Computed values

Sc₃Y₂Al₂N₇ [R3m] by HSE06 → mass per unit volume 4.874 g/cm3, average nearest-neighbor distance ⟨dNN⟩ 2.225 Å, lattice parameter along the a axis 3.182 Å, lattice constant c 54.18 Å, avg. NN distance at the Y site (6 neighbors) 2.346 Å
NiTiTeO₆ [P4₂nm] by r2SCAN+U → mass per unit volume 5.67 g/cm3, energy relative to competing phases -28 meV/atom
Zr3Ir2Au4 [C2/m] by r2SCAN → mass per unit volume 14.69 g/cm3, cohesive energy 5.71 eV per atom, DOS at the Fermi level 0.311 per eV per atom
Si₀.₉₁Mg₀.₀₉O₀.₉₄N₀.₆₅ glass by r2SCAN+rVV10 (remark: a learned potential made the glass) → mass density ρm 2.718 g/cm3, Young's modulus 140.068 GPa, average cation coordination number 4.061, average bond length 1.730 Å, formation energy per atom (E_form) -2.095 eV per atom
Ti₃PtB₄ [Pmmm] by r2SCAN → mass per unit volume 7.703 g/cm3, average nearest-neighbor distance ⟨dNN⟩ 2.048 Å, lattice parameter along the a axis 3.031 Å, b lattice parameter 3.316 Å, lattice constant c 8.190 Å, d_avg (Ti site to first-shell neighbours) 2.379 Å
SrTa₂O₆ [Pbam] by r2SCAN → mass per unit volume 7.53 g/cm3, energy relative to competing phases 25 meV/atom, cohesive energy 7.13 eV per atom
SiO₂–Y₂O₃–La₂O₃ glass (79.5 mol% SiO₂, 13.9 mol% Y₂O₃, 6.6 mol% La₂O₃) by a learned potential → ρ_mass 3.413 g/cm3, number density (ρN) 69.613 atoms/nm³, average cation coordination number 4.887
Fe₂PdAg [I4/mmm] by r2SCAN → mass per unit volume 9.50 g/cm3, energy relative to competing phases 221 meV/atom, cohesive energy 3.93 eV per atom, DOS at the Fermi level 0.69 per eV per atom
non-crystalline Fe₅₈W₁₁Si₁₈B₁₃ (at.%) by r2SCAN (remark: a learned potential made the glass) → mass density ρm 8.525 g/cm3, average coordination number 11.848, average bond length 2.528 Å, formation energy per atom (E_form) 0.020 eV per atom
amorphous Hf70Sc30 oxynitride with 50% N by r2SCAN+rVV10 (remark: a learned potential made the glass) → dens. 8.35 g/cm3
Na₃NbO₄ [I4̄3m] by r2SCAN+rVV10 → mass per unit volume 3.95 g/cm3, energy relative to competing phases -110 meV/atom, cohesive energy 5.16 eV per atom [lab value: Na3NbO4 (cubic): density = 3.83 g/cm³]
Nd₅ThSb₆ [C2/m] by r2SCAN+rVV10 → mass per unit volume 7.20 g/cm3, energy relative to competing phases -7 meV/atom, DOS at the Fermi level 0.21 per eV per atom
Sc₃WN₅ [C2/m] by r2SCAN → mass per unit volume 5.86 g/cm3, cohesive energy 6.47 eV per atom
amorphous Al73Si20Ti7 oxide by a learned potential → ρ_mass 2.845 g/cm3, number density (ρN) 82.345 atoms/nm³, average cation coordination number 4.441
Ga₂SiO₅ [Pnma] by r2SCAN → mass per unit volume 4.58 g/cm3, energy relative to competing phases 21 meV/atom, cohesive energy 5.48 eV per atom
SiO₂–ZnO glass (74 mol% SiO₂, 26 mol% ZnO) by r2SCAN+rVV10 (remark: a learned potential made the glass) → mass density ρm 2.785 g/cm3, Young's modulus 59.321 GPa, average cation coordination number 3.918, average bond length 1.707 Å, formation energy per atom (E_form) -2.670 eV per atom
SrNb [Pbcm] by r2SCAN → mass per unit volume 4.15 g/cm3, energy relative to competing phases 45 meV/atom, cohesive energy 4.07 eV per atom, DOS at the Fermi level 0.94 per eV per atom
FeSiB [Cmcm] by r2SCAN → mass per unit volume 5.26 g/cm3, energy relative to competing phases 291 meV/atom, cohesive energy 5.11 eV per atom, DOS at the Fermi level 0.33 per eV per atom
Ba₃Y₄O₉ [R3] by r2SCAN → mass per unit volume 5.55 g/cm3, energy relative to competing phases 11 meV/atom, cohesive energy 6.48 eV per atom
Sr₂Pd [Pnma] by r2SCAN → mass per unit volume 4.77 g/cm3, energy relative to competing phases 51 meV/atom, cohesive energy 2.97 eV per atom, DOS at the Fermi level 0.37 per eV per atom
La₃Rh₂Pt [P2₁/m] by r2SCAN → mass per unit volume 9.00 g/cm3, energy relative to competing phases 31 meV/atom, cohesive energy 5.66 eV per atom, DOS at the Fermi level 0.43 per eV per atom
B₃AsSe₂ [R3m] by r2SCAN+rVV10 → mass per unit volume 4.76 g/cm3, energy relative to competing phases 53 meV/atom
Sc₃MgO [Pm3̄m] by r2SCAN → mass per unit volume 3.24 g/cm3, cohesive energy 4.65 eV per atom, DOS at the Fermi level 0.518 per eV per atom
Ta₂Se [P4/nmm] by optB86b-vdW → mass per unit volume 12.93 g/cm3, energy relative to competing phases -10 meV/atom, DOS at the Fermi level 0.65 per eV per atom
Ti3GaN [Pm-3m] by r2SCAN → mass per unit volume 5.51 g/cm3, energy relative to competing phases 111 meV/atom, cohesive energy 5.40 eV per atom, DOS at the Fermi level 0.82 per eV per atom
ZrIrBe [Pmma] by r2SCAN → mass per unit volume 11.20 g/cm3, energy relative to competing phases 35 meV/atom, cohesive energy 6.34 eV per atom, DOS at the Fermi level 0.49 per eV per atom
Ni₇Pt₂ [P3̄1m] by PBEsol → mass per unit volume 12.71 g/cm3, average nearest-neighbor distance ⟨dNN⟩ 2.466 Å, lattice parameter along the a axis 4.434 Å, lattice constant c 6.149 Å, avg. NN distance at the Pt site (12 neighbors) 2.571 Å
Ni₂B [I4/mmm] by r2SCAN → mass per unit volume 7.622 g/cm3, average nearest-neighbor distance ⟨dNN⟩ 2.086 Å, average distance d_avg from Ni to the 3 nearest atoms 2.086 Å [lab value: Ni2B (CuAl2 type, I4/mcm): density = 7.9 g/cm³]
Nb₅ZnGa₃ [P6₃/mcm], spin-restricted by r2SCAN+rVV10 → mass per unit volume 8.37 g/cm3, cohesive energy 5.33 eV per atom, DOS at the Fermi level 0.484 per eV per atom
Y₁₁Ge₁₀ [I4/mmm] by r2SCAN → mass per unit volume 5.76 g/cm3, energy relative to competing phases 24 meV/atom, cohesive energy 4.97 eV per atom, DOS at the Fermi level 0.38 per eV per atom
CrSeBr [F-43m] by r2SCAN+rVV10 → mass per unit volume 4.97 g/cm3, energy relative to competing phases 7 meV/atom, cohesive energy 3.59 eV per atom
CaVO₃ [C2/c] by r2SCAN+U → mass per unit volume 4.29 g/cm3 [lab value: CaVO3 (perovskite type, Pnma): density = 4.291 g/cm³ (X-ray cell volume)]